First-principles data

r²SCAN+rVV10 predicts that hexagonal SrGaSn (P63/mmc, No. 194) has a unit cell volume (12 atoms) of 335.3 Å³ and a volume per atom of 27.94 Å³. PBEsol predicts that trigonal Cu2InAlO4 (P-3m1, No. 164) has a unit cell volume of 94.54 Å³, a number of formula units Z of 1 and a volume per atom of 11.82 Å³. r2SCAN predicts that α-TiCr2 has a unit cell volume of 317.8 Å³ and a number of atoms in the cell of 24. r²SCAN+rVV10 predicts that Cd(C4H3N2Cl)2(SCN)2 (P-1) has a unit cell volume of 385.0 Å³ and a number of atoms in the cell of 27. HSE06 predicts that rhombohedral SrOsF6 (R-3m, No. 166) has a unit cell volume (hexagonal axes) of 329.7 Å³, a number of atoms in the cell of 24 and a volume per atom of 13.74 Å³. r²SCAN+SOC gives BaAuZn2 (R3m) a unit cell volume (hexagonal axes, Z = 3) of 302.4 Å³. r²SCAN+D3(BJ) gives triclinic C10H8BCl2N2 (P-1, No. 2) a unit cell volume of 499.4 Å³ and a number of formula units Z of 2. PBEsol predicts that tetragonal V8Pd (I4/mmm, No. 139) has a unit cell volume of 235.7 Å³, a number of atoms in the cell of 18 and a volume per atom of 13.09 Å³. PBEsol predicts that hexagonal Sc2AgTiN4 (P-6m2, No. 187) has a unit cell volume of 101.8 Å³ and a number of formula units Z of 1. PBE predicts that rhombohedral V5C3As2 (R-3m, No. 166) has a unit cell volume (hexagonal axes, Z = 3) of 339.6 Å³. r2SCAN gives tetragonal HfZr3Ti4Pd4 (I4mm, No. 107) a unit cell volume of 430.3 Å³ and a number of formula units Z of 2. r2SCAN gives rock-salt titanium monoxide a unit cell volume (8 atoms) of 77.77 Å³ and a volume per atom of 9.721 Å³. r2SCAN predicts that Al2Cu (Immm) has a unit cell volume (6 atoms) of 85.32 Å³. PBEsol gives trigonal PtCoNi (P3m1, No. 156) a unit cell volume (Z = 2) of 73.90 Å³. r²SCAN+D4 gives hexagonal GST a unit cell volume (Z = 1) of 276.5 Å³. PET-OMAD-S (machine-learned potential) gives rhombohedral In5Al2AsSb6 (R3m, No. 160) a unit cell volume (hexagonal axes) of 1345 Å³ and a number of atoms in the cell of 42. PBE predicts that tetragonal MnNbO4 (I41md, No. 109) has a unit cell volume (24 atoms) of 272.2 Å³. r²SCAN+rVV10 predicts that AsTe3 (Cmmm) has a unit cell volume of 228.2 Å³ and a number of atoms in the cell of 8. SevenNet-l3i5+D3(BJ) (machine-learned potential) gives BaSrTiSnO6 (I-4) a unit cell volume (20 atoms) of 264.3 Å³. LDA gives tetragonal Sn2PbSi5 (P-42m, No. 111) a unit cell volume of 196.0 Å³ and a number of formula units Z of 1. PET-MAD-S 1.6 (machine-learned potential) gives rhombohedral NaNCSe (R3m, No. 160) a unit cell volume (hexagonal axes) of 261.7 Å³ and a number of formula units Z of 3. r²SCAN+D4 gives monoclinic (HNO3)2(Cl2) (P21/c, No. 14) a unit cell volume of 356.2 Å³ and a number of atoms in the cell of 24. SevenNet-0 (machine-learned potential) gives orthorhombic Ba4CuAg7 (Fmm2, No. 42) a unit cell volume (48 atoms) of 1464 Å³. PBEsol predicts that RbIn3Se2 (P6/mmm) (remark: doubtful) has a unit cell volume of 168.5 Å³ and a number of formula units Z of 1.